Crystal  Theory  Remark  Electronic dielectric constant  Static dielectric constant
amorphous In75Zn19Sn6 oxide  r2SCAN+rVV10  a learned potential made the glass  4.53  14.9